- AgAlSiTe4 [I-4]: r2SCAN + spin-orbit coupling SO split-off energy 0.71 eV, valence-band spin-splitting energy 0.00 meV, valence-band spin-splitting coefficient α 0.06 eV Å, conduction-band spin splitting Δc 0.00 meV, SOC-induced spin-splitting parameter α (conduction band) 0.06 eV Å
- SnNiZr half-Heusler: HSE06 + spin-orbit coupling ni at room temperature 7.4e+14 cm⁻³, ni at 600 K 5.8e+17 cm⁻³, ni at 900 K 6.9e+18 cm⁻³
- YBa5 [P4/mmm]: r2SCAN meta-GGA magnetization M 0.15 μ_B/atom
- Be2CaAs2 [P-3m1]: HSE06 + spin-orbit coupling undoped Seebeck coefficient at 900 K -35 uV/K
- TiIn3Y3S8 [R-3m], at a temperature of 300 K: r2SCAN+rVV10 cubic force at classical thermal amplitudes (% of harmonic) 19, percentage contribution of four-phonon processes to the scattering of heat-carrying phonons 25, coherences' conductivity κC as a percentage of total lattice thermal conductivity 38
- RhCu2Sr3O9 [P-3m1]: r2SCAN meta-GGA elastic constant C11 258 GPa, elastic constant C12 107 GPa, elastic constant C13 98.1 GPa, elastic constant C33 251 GPa, elastic constant C44 66.4 GPa, elastic constant C14 10.1 GPa
- Pnnm CrB4(100) on Imma Zn2SnO4(001) [spinel (100)]: r2SCAN+rVV10 with HSE06 band edges (remark: this method failed a lab check: a barrier's change between two metals on one substrate) φBn 0.00391 eV, φBp 2.81 eV
- epsilon-SnCu3 [Pmmn], -3.6% equibiaxial strain in (010): GGA-PBEsol lowest zone-center optical phonon frequency (negative if imaginary) 97.61 1/cm
- Sn3Au4Sr2Sb [P-4m2]: r2SCAN meta-GGA electric field gradient Vzz at Sr 1.26 ×10²¹ V/m², EFG asymmetry (Sr) 0.42, Sr quadrupolar coupling constant CQ (absolute value) 9.30 MHz, highest-frequency Sr NQR line 1.53 MHz, electric field gradient Vzz at Sb -12.6 ×10²¹ V/m², EFG asymmetry (Sb) 0.00
- La2TiPd3Ge4 [P-4m2]: r2SCAN meta-GGA 400–700 nm absorption cross section per volume of a sphere in water in the small-particle limit 18 μm²/μm³, 700–1350 nm absorption cross section per volume of a sphere in water in the small-particle limit 5.2 μm²/μm³
- Cd3HgSeTe3 [R3m]: SevenNet-0 (machine-learned potential) lowest zone-center optical phonon frequency (negative if imaginary) 19.08 1/cm
- OsLiO2F2 [P21/c]: r2SCAN shifted to the HSE06 gap n(0) 2.70, high-frequency dielectric constant 7.31, refractive index at a wavelength of 589 nm 4.37, long-wavelength birefringence 0.851, 589 nm birefringence 2.877, photon energy hν at the 1 per micron onset of direct absorption 2.07 eV
- Hf3Si3N8 [C2]: revPBE0 theoretical smallest direct gap 3.720 eV
- Zn2CuPdEu4 [P-6m2]: rVV10+SOC (remark: doubtful) density of electronic states g(E) within roughly 0.2 eV on either side of the Fermi level 2.093 states/eV per atom
- K2Pd3Se4 [Fddd]: r2SCAN+rVV10 square root of the a-axis mean-square displacement of K at 298 K 0.190 Å, rms vibrational amplitude of K in the b direction at 298 K 0.186 Å, square root of the a-axis mean-square displacement of Pd at 298 K 0.131 Å, rms vibrational amplitude of Pd in the b direction at 298 K 0.135 Å
- SnCa3Te4 [P4/mmm]: r2SCAN+rVV10 vibrational contribution to the free energy at 50 K 20 meV/atom, vibrational contribution to the free energy at 100 K 13 meV/atom, vibrational contribution to the free energy at 200 K -14 meV/atom, vibrational contribution to the free energy at 298 K -53 meV/atom, vibrational contribution to the free energy at 600 K -218 meV/atom, vibrational contribution to the free energy at 1000 K -496 meV/atom
- ReNa5O6 [C2/m], mobile holes (h⁺): HSE06 + spin-orbit coupling (remark: The holes are so heavy that they may hop rather than move in bands, which the calculation assumes) maximum PF/τ at room temperature 12 ×10¹⁰ W/(m K² s), maximum PF/τ at 600 K 12 ×10¹⁰ W/(m K² s), maximum PF/τ at 900 K 11 ×10¹⁰ W/(m K² s)
- Al2InSb3 [Cc]: r2SCAN and r2SCAN+rVV10 highest linear electro-optical (Pockels) coefficient 3.35 pm/V, maximum electro-optic figure of merit n³r 127 pm/V, maximum n³r/ε with ε along the applied field 9.88 pm/V
- GdS2 [P21/c]: HSE06 hybrid DFT magnetization M 2.33 μ_B/atom
- Sc2MoAl2Ga [C2/m]: r2SCAN+SOC cell volume per atom 17.8 Å3/atom
- TaAgCs2S4 [Fddd]: r2SCAN+rVV10 mh* (∥ a) 0.89 mₑ, b-axis hole mass mh,b 3.6 mₑ, effective hole mass along the crystallographic c axis 36 mₑ
- SnGeSeTe [P21/m], [010] axis strained uniaxially by -1%: r2SCAN+rVV10 longest center-to-vertex distance in the Te coordination polyhedron 2.911 Å, mean strain normal to the load axis 0.444 %
- eulytite (Bi4Si3O12), Si(2p3/2) photoemission peak: HSE06 hybrid DFT VBM-referenced binding energy (BE) 98.67 eV
- Hf2Ge (101) [I4/mcm], 4.1 Å thick film: GGA-PBEsol density of electronic states g(E) within roughly 0.2 eV on either side of the Fermi level 1.136 states/eV per atom
- AlZn6Sr12 [Im-3]: r2SCAN meta-GGA number of electrons per f.u. not assigned to any atom 1.03
- Y3La3P2As4 [C2]: HSE06 hybrid DFT theoretical bandgap energy 0.00 eV
- moganite-type AlPO4: HSE06 hybrid DFT theoretical smallest direct gap 7.77 eV, theoretical band gap including spin-orbit coupling 7.71 eV [observed: AlPO4 (phase not stated): optical gap 8.1 eV]
- Sr5Ni2Sb [I4/mcm]: r2SCAN meta-GGA Bader partial charge averaged over Sr sites 1.16 e, Bader partial charge averaged over Ni sites -1.77 e, Bader partial charge averaged over Sb sites -2.23 e
- melt-quenched amorphous Si63N37 (at.%, 2.482 g/cc): r2SCAN+rVV10 (remark: a learned potential made the glass) ⟨Z*⟩ of N -3.02 e, ⟨Z*⟩ of Si 1.78 e
- AlAu2Pd3 (010) [Cmmm], 12.4 Å thick film: HSE06 hybrid DFT theoretical bandgap energy 0.00 eV
- YPtCuSi2 [I-4m2]: r2SCAN meta-GGA Bader partial charge averaged over Y sites 1.75 e, Bader partial charge averaged over Pt sites -1.69 e, Bader partial charge averaged over Cu sites -0.11 e, Bader partial charge averaged over Si sites 0.03 e
- Sc6Ga2C [Fm-3m]: r2SCAN meta-GGA number of electrons per f.u. not assigned to any atom 0.72